Simulation summary

formula	symmetry	functional	result
Fe6NiPt	Fm-3m	r2SCAN meta-GGA	unit cell volume 397.4 Å³; number of formula units Z 4
hexagonal LaCl3	-	vdW-DF-cx	volume of the unit cell 208.6 Å³; number of formula units Z 2
ZrPtSiP	No. 129	DFT (PBEsol)	cell volume V (Z = 2) 127.4 Å³
ZrMo3Hf2Ta2C4N4	No. 12	r2SCAN meta-GGA	cell volume V 357.9 Å³; number of atoms in the cell 32
Li3Nb4O12	No. 1	r2SCAN meta-GGA	conventional cell volume 215.3 Å³; number of atoms in the cell 19
HfTiSnO6	No. 33	r2SCAN meta-GGA	unit-cell volume 409.3 Å³; number of formula units Z 4
Cs2OsO4	No. 38	r2SCAN meta-GGA	unit cell volume (Z = 4) 564.8 Å³; volume per atom 20.17 Å³
Al2PAs	No. 156	CHGNet 0.3.0+D3(BJ) (machine-learned potential)	cell volume V 255.8 Å³; number of formula units Z 3